Simulation summary

When tin on the antimony site in S<sub>3</sub>Sb<sub>16</sub>Se<sub>21</sub> (space group P-1) is calculated with r2SCAN+rVV10, against HSE06's band edges, the deepest defect level measured from the nearest band edge is 0.45 eV, the depth of the donor charge transition level from the CBM is 1.03 eV, the E<sub>A</sub> − E<sub>V</sub> is 0.45 eV, the classical capture barrier is 0.30 eV and the acceptor-related photoluminescence band maximum ħω_max is 0.70 eV.